Calculated properties

r²SCAN+rVV10 run on C2H10CdCl4N2 (P21/c) finished: calculated band gap = 4.0 eV
HSE06 hybrid DFT run on ScBiSb2Te6 (R3m) finished: calculated smallest direct gap = 0.823 eV